Computed values

formula & space group & theory & result \\
\hline
Sr$_{4}$MgSi$_{2}$N$_{6}$ & Fddd & r²SCAN & energy above the convex hull 0.0 meV per atom; cohesive energy (E$_{coh}$) 4.85 eV atom⁻¹; volumetric mass density 4.27 g cm⁻³ \\
KAgNpBr$_{6}$ & P-31c & r²SCAN+U & energy above the convex hull 11 meV per atom; volumetric mass density 4.36 g cm⁻³ \\
AcReO$_{4}$F$_{2}$ & P1 & r²SCAN & energy above the convex hull 68 meV per atom; cohesive energy (E$_{coh}$) 5.93 eV atom⁻¹; volumetric mass density 6.11 g cm⁻³; E$_{form}$ (SOC) -2.899 eV atom⁻¹ \\
K$_{2}$Cu(C$_{2}$O$_{4}$)$_{2}$·4H$_{2}$O & P2$_{1}$/c & r²SCAN+U+rVV10 & energy above the convex hull 49 meV per atom; volumetric mass density 2.31 g cm⁻³ \\
NaYSiS$_{4}$ & P2$_{1}$ & r²SCAN & energy above the convex hull 0.0 meV per atom; cohesive energy (E$_{coh}$) 4.66 eV atom⁻¹; volumetric mass density 2.81 g cm⁻³ \\
AgPdF3 & P21/m & r²SCAN & energy above the convex hull 7 meV per atom; cohesive energy (E$_{coh}$) 3.24 eV atom⁻¹; volumetric mass density 6.39 g cm⁻³ \\
ZnMo$_{2}$O$_{4}$ & P1 & r²SCAN+U & energy above the convex hull 36 meV per atom; volumetric mass density 6.40 g cm⁻³ \\
Ce(HPO$_{3}$)$_{2}$ & P-3m1 & r²SCAN+rVV10 & energy above the convex hull 120 meV per atom; cohesive energy (E$_{coh}$) 5.29 eV atom⁻¹; volumetric mass density 3.36 g cm⁻³ \\
Yb$_{2}$NCl$_{3}$ & P-1 & r²SCAN & energy above the convex hull 115 meV per atom; cohesive energy (E$_{coh}$) 4.27 eV atom⁻¹; volumetric mass density 5.66 g cm⁻³; E$_{form}$ (SOC) -2.152 eV atom⁻¹ \\
FrGeCl$_{3}$ & R3m & r²SCAN+rVV10 & energy above the convex hull 0.0 meV per atom; volumetric mass density 4.24 g cm⁻³; E$_{form}$ (SOC) -1.580 eV atom⁻¹ \\
BaAgP & P-6m2 & r²SCAN+rVV10 & energy above the convex hull 21 meV per atom; cohesive energy (E$_{coh}$) 3.85 eV atom⁻¹; volumetric mass density 5.93 g cm⁻³ \\
Ba$_{2}$MnHfO$_{6}$ & Fm-3m & r²SCAN+U & energy above the convex hull 47 meV per atom; volumetric mass density 7.67 g cm⁻³; E$_{form}$ (SOC) -3.106 eV atom⁻¹ \\